According to r2SCAN meta-GGA, K2InBO4 in F-43m has a unit cell volume of 507.8 Å³ and a number of atoms in the cell of 32.
At the MACE-MPA-0 (machine-learned potential) level, RhPt2Zn in C2/m shows a cell volume (8 atoms) of 117.7 Å³.
According to r2SCAN meta-GGA, CoAg3Ti4 in C222 has a cell volume V of 255.0 Å³, a number of formula units Z of 2 and a volume per atom of 15.94 Å³.
According to r²SCAN+U, MgMnReTcO6 in P1 has a unit-cell volume of 108.8 Å³ and a number of formula units Z of 1.